Computed values

At the HSE06 level, MgInSb (Pnma) shows a computed smallest direct gap of 0.69 eV, a computed band gap with SOC of 0.29 eV and a computed minimum direct band gap with spin-orbit coupling of 0.68 eV. At the r2SCAN with HSE06 band edges level, a Zr-on-Y substitution in SrY₂S₄ (Pnma, No. 62) (4c site (0.08, 0.25, 0.9), most favorable growth conditions for this defect) (remark: further charges may be stable) shows a formation energy in the +1 charge state with the Fermi level at the valence band maximum of -1.98 eV and a formation energy in the 0 charge state with the Fermi level at the valence band maximum of 0.28 eV. According to r2SCAN, RbKCaH₄ (I4mm, No. 107) has a m_e* (DOS) of 3.3 m₀, an effective density of states in the conduction band at room temperature of 1.5e+20 cm^-3, an E_CB2 − E_CB1 of 0.95 eV, an effective mass of holes of 3.0 m₀, a hole DOS mass m_dh of 9.9 m₀ and a hole effective density of states (Nv) at room temperature of 7.8e+20 cm^-3. At the r2SCAN level, Ca2Fe2As2N (C2/m) shows an energy above hull (E_hull) of 0.0 meV atom⁻¹, a cohesive energy of 4.32 eV/atom and a density ρ of 4.75 g/cm3. At the r2SCAN level, LaO(NO3) (P-62c) shows a shear elastic modulus of 36 GPa and a modulus of elasticity of 94 GPa. At the HSE06 + spin-orbit coupling level, positive charge carriers (holes) in CuAlGeSe₄ (I4̄, No. 82) shows a maximum S²σ/τ at room temperature of 18 ×10¹⁰ W/(m K² s), a maximum S²σ/τ at 600 K of 49 ×10¹⁰ W/(m K² s) and a maximum S²σ/τ at 900 K of 72 ×10¹⁰ W/(m K² s). At the r2SCAN + spin-orbit coupling level, pyrochlore Mn₂Sb₂O₇ shows a magnetocrystalline anisotropy coefficient of 0.097 MJ/m³ and an E_MCA of 0.040 meV per magnetic atom. At the r2SCAN level, Li₃Ce₃MnSe₈ (R3̄m, No. 166) shows a maximum ρλ over the transport axes of 117 ×10⁻¹⁶ Ω m² and a transport spin polarization P_t of 100 %. According to vdW-DF-cx, TaWIrNi5 (Amm2) (remark: doubtful: it includes the strain energy of another functional's geometry) has a formation energy per atom of -0.3 eV/atom. According to r2SCAN, ZrCrCo₄ (F4̄3m, No. 216) has a slope of ln(magnetic moment) vs. ln(volume) of 0.84 and a bulk modulus of 166 GPa. According to DD-RSH-CAM, a vacancy on the Te sublattice in BaAl₂Te₄ (P4/nbm, No. 125) (remark: further charges may be stable) has a (2+/0) level relative to the valence band maximum of 1.11 eV and a (2+/0) level's depth below the conduction band minimum of 1.49 eV. According to MACE-MPA-0 (machine-learned potential), CsCl-type MnPd ([110], [001] shear strain component = +3.6%) (remark: not the ground state) has a lowest zone-center optical phonon frequency (negative if imaginary) of 167.9 1/cm. At the r2SCAN level, Y₃Pd₂Sn₄ (C2/m, No. 12) shows a per-atom electron population of the occupied Y(4d) states of 2.1, a barycentre of the filled part of the Y 4d band referenced to the Fermi energy of -2.40 eV, a per-atom electron population of the occupied Pd(4d) states of 9.3, a barycentre of the filled part of the Pd 4d band referenced to the Fermi energy of -3.40 eV, a per-atom electron population of the occupied Sn(5s) states of 1.3 and a barycentre of the filled part of the Sn 5s band referenced to the Fermi energy of -7.89 eV. At the r2SCAN level, MgAg₄ (I4/m, No. 87) shows a net magnetic moment μ of 0.0 μ_B/atom. At the N12 level, YScSn₆ (P4/mmm, No. 123) shows a DOS within ~0.2 eV of E_F of 0.597 states/eV per atom. Experimentally, CsHoZnTe3 (Cmcm) has a band gap of 2.12 eV (orthorhombic, approximate). At the LDA level, CsHoZnTe3 (Cmcm) (remark: 4f levels left out) shows a computed E_gap of 1.1 eV.